Computed values

## Ta2Nb3Mo2 (R-3m), (11-20) surface
DFT (r2SCAN) results
surface energy σ: 2.6 J/m^2

## 1T-SnSe$_2$ (P$\bar{3}$m1), antisite selenium on the tin sublattice, at the allowed chemical potentials that minimize its formation energy
r2SCAN+rVV10 with HSE06 band edges results
remark: further charges may be stable
defect formation energy with E$_F$ halfway between the VBM and CBM: 0.51 eV